Simulation summary

Na₃TcO₄ (P2/c) by r²SCAN => average Bader volume of Na 7.8 Å³, average Bader volume of Tc 10.1 Å³, average Bader volume of O 14.8 Å³
Ba₂Nb₂TeO₁₀ (Pbca) by G0W0 with spin-orbit coupling => calculated band-gap energy 5.6 eV
C6Br2N4S2 (P21/c), at 6 GPa by HSE06+D3 => cell parameter a 3.502 angstrom, unit-cell edge length b 7.170 angstrom, cell parameter along the c axis 15.11 angstrom, D_calc 3.148 g/cm3, average nearest-neighbor distance 1.452 angstrom, Br-site bond distance averaged over the first neighbor shell 1.840 angstrom
Ca₃PtIn₅ (P-62m) by r²SCAN => lightness (L*) 86, CIELAB a* (+ red, − green) -4, b* coordinate in CIELAB colour space 7, C* (CIELAB color) 8
ScZn₃ (Cmcm) by r²SCAN => avg. Bader charge (Sc) 1.48 e, avg. Bader charge (Zn) -0.49 e
V₆CoSn (Pm-3) by r²SCAN => calculated band-gap energy 0.0 eV
diiron silicide (P-3m1) by r²SCAN => thermal expansion coefficient along the a axis at 300 K 10.2 10⁻⁶/K, thermal expansion coefficient along the b axis at 300 K 10.2 10⁻⁶/K, coefficient of thermal expansion (CTE) in the c direction at 300 K 12.4 10⁻⁶/K
AuSiP (R3m), holes in the valence band by r2SCAN+SOC (remark: The undoped crystal's own electrons and holes change the coefficient by 10 μV/K or more up to 10¹⁹ per cm³ at 900 K, and the second set's often at heavier doping and lower temperature too. Those values hang on the gap, and on giving electrons and holes the same relaxation time. r2SCAN usually makes a gap too narrow. HSE06 gives these bands a gap of 1.34 eV) => thermopower at 600 K for a doping level of 1e+18 cm⁻³ 801 uV/K, thermopower at 600 K for a doping level of 1e+19 cm⁻³ 603 uV/K, thermopower at 600 K for a doping level of 1e+20 cm⁻³ 405 uV/K, thermopower at 600 K for a doping level of 1e+21 cm⁻³ 210 uV/K
YScZnGa (F-43m), (100)-oriented surface, top layer ZnGa, then YSc by r²SCAN => work function φ 4.4 eV
titanium(IV) carbonate (P2₁/c), holes in the valence band by HSE06+SOC => thermopower at 300 K for a doping level of 1e+18 cm⁻³ 628 uV/K, thermopower at 300 K for a doping level of 1e+19 cm⁻³ 432 uV/K, thermopower at 300 K for a doping level of 1e+20 cm⁻³ 253 uV/K, thermopower at 300 K for a doping level of 1e+21 cm⁻³ 135 uV/K
BaCaSn (Pnma), free carriers (electrons) by r2SCAN+SOC (remark: The undoped crystal's own electrons and holes change the coefficient by 10 μV/K or more up to 10¹⁸ per cm³ at 600 K and up to 10¹⁹ at 900 K, and the second set's often at heavier doping and lower temperature too. Those values hang on the gap, and on giving electrons and holes the same relaxation time. r2SCAN usually makes a gap too narrow. HSE06 gives these bands a gap of 0.57 eV) => (PF/τ)_max (900 K) 20 ×10¹⁰ W/(m K² s)
K₃ScOs₂O₉ (P-3m1) by r²SCAN => total DOS at the Fermi energy calculated with SOC 0.26 per eV per atom, cohesive energy including spin-orbit coupling 5.10 eV per atom